AM05 gives Al4NP2As [P-4m2, #115] a cell volume (8 atoms) of 142.6 Å³. AM05 predicts that gamma-CuBr [F-43m, #216] has a unit cell volume (8 atoms) of 181.2 Å³. r²SCAN predicts that willemite (Zn2SiO4) has a unit cell volume (hexagonal axes) of 1567 Å³, a number of atoms in the cell of 126 and a volume per atom of 12.44 Å³. SevenNet-l3i5 (machine-learned potential) predicts that BeZn3Se4 [Pm, #6] has a volume of the conventional unit cell of 177.1 Å³, a number of formula units Z of 1 and a volume per atom of 22.14 Å³. r²SCAN predicts that MnPd8Sn2 [Immm, #71] has a volume of the conventional unit cell of 360.4 Å³, a number of atoms in the cell of 22 and a volume per atom of 16.38 Å³. r2SCAN+U gives Sr16ScCr7Sb8O48 [I4/m, #87] a unit-cell volume of 1974 Å³ and a number of formula units Z of 2. mBEEF predicts that Ti3PbB [Pm-3m, #221] has a unit cell volume of 81.02 Å³ and a number of atoms in the cell of 5. LDA predicts that TaNi2 [Immm, #71] has a unit cell volume (6 atoms) of 74.47 Å³. PET-MAD-S 1.6 (machine-learned potential) gives Zr5Zn2Al [I4/mmm] a unit cell volume of 314.6 Å³ and a number of formula units Z of 2. SevenNet-0 (machine-learned potential) predicts that α-MoB2 [P6/mmm, #191] has a cell volume of 26.68 Å³ and a number of atoms in the cell of 3. r2SCAN+rVV10 gives LaCr3As3 [Pnma, #62] a unit cell volume (Z = 4) of 549.1 Å³. vdW-DF3-opt1 predicts that Ti2PdZn [I4/mmm, #139] has a unit cell volume of 119.0 Å³ and a number of formula units Z of 2. HSE06 gives MnRu4Ge3 [I4/mmm] a unit-cell volume of 215.1 Å³ and a number of formula units Z of 2. HISS gives Ta2V2WMn [P4mm, #99] a unit-cell volume (Z = 1) of 88.11 Å³ and a volume per atom of 14.69 Å³. r²SCAN gives ThPt4Ga6 [P-6m2] a unit cell volume (11 atoms) of 188.3 Å³. TM gives SrCaLa2Ag2Te6 [Pm] a unit-cell volume of 379.3 Å³, a number of atoms in the cell of 12 and a volume per atom of 31.61 Å³. r²SCAN gives Zr3TiV8N4 [I4mm, #107] a unit cell volume of 408.0 Å³ and a number of formula units Z of 2. PET-OMat-S (machine-learned potential) predicts that ordered Mg0.5Zn0.5O [P4/mmm, #123] has a unit cell volume (4 atoms) of 39.77 Å³. r²SCAN predicts that Er2MgS4 [Fd-3m] has a cell volume V of 1347 Å³ and a number of atoms in the cell of 56. r²SCAN predicts that half-Heusler TiPtGe [F-43m, #216] has a cell volume V of 210.4 Å³ and a number of atoms in the cell of 12. LDA gives Bi2Te2Se [R-3m] a unit-cell volume (hexagonal axes, Z = 3) of 467.9 Å³. SevenNet-l3i5 (machine-learned potential) predicts that Co2PtPd [P4/nmm, #129] has a unit cell volume of 107.3 Å³ and a number of formula units Z of 2. SevenNet-l3i5 (machine-learned potential) predicts that ordered Sn0.5Si0.5O2 [Cmmm, #65] has a volume of the conventional unit cell (12 atoms) of 121.8 Å³. PBEsol gives hP12-WB2 [P63/mmc, #194] a volume of the conventional unit cell of 108.8 Å³ and a number of formula units Z of 4. rev-vdW-DF2 predicts that WSiP3 [R-3m] has a cell volume (hexagonal axes) of 540.0 Å³ and a number of formula units Z of 6. PBEsol gives CdSiPAs [I212121, #24] a cell volume V of 356.7 Å³, a number of formula units Z of 4 and a volume per atom of 22.30 Å³. PBEsol predicts that cubic CsPbBr3 [Pm-3m, #221] has a unit-cell volume of 202.6 Å³ and a number of formula units Z of 1. PBE+D3(BJ) predicts that cubic BP has a conventional cell volume of 91.33 Å³ and a number of atoms in the cell of 8. PBE+D3(BJ) predicts that ordered Hf0.5Zr0.5Cl4 [P2, #3] has a volume of the conventional unit cell (10 atoms) of 272.6 Å³. PET-OMat-S (machine-learned potential) gives Y2Al4InGaN8 [C2/m] a unit cell volume of 344.4 Å³, a number of formula units Z of 2 and a volume per atom of 10.76 Å³. HSE06+D3(BJ) predicts that NBrCl [P-1] has a unit-cell volume of 165.9 Å³, a number of atoms in the cell of 6 and a volume per atom of 27.66 Å³. PBE gives CsLaZnTe3 [Cmcm, #63] a cell volume (Z = 4) of 973.4 Å³ and a volume per atom of 40.56 Å³.